We ran HSE06 on BiSiTe3 (10-17) (space group R-3) (Te-terminated, with Te (out of SiTe), Si (out of SiTe), BiTe and Te beneath, from the bulk band edges) and found that its valence band maximum below the vacuum level is 5.2 eV.
When a neutral Te-on-In antisite defect (Te_In) in a sheet of AuInTe2 (supercell of 32 atoms) is calculated with HSE06, the valence band maximum below the vacuum level is 5.2 eV.
When the (30-1) surface of HgCdTe2 (space group Cm) (ending in HgCdTe2 over HgCdTe2, from the bulk band edges) is calculated with r2SCAN+rVV10, the valence band maximum below the vacuum level is 5.2 eV.
When La2CrN4 (001) (space group Pnma) (La-terminated, with 2 N beneath, from the bulk band edges) is calculated with HSE06, the valence band maximum below the vacuum level is 3.5 eV.